Calculated properties

Al<sub>2</sub>Ag<sub>4</sub>Mg<sub>3</sub> in No. 12 by DFT-r2SCAN => mean Bader charge (Mg) 1.57 e, mean Bader charge (Ag) -1.47 e, mean Bader charge (Al) 0.59 e
AgCoScF6 in P-31c by r2SCAN+U => mean spins with what they induce (Co) 3 μB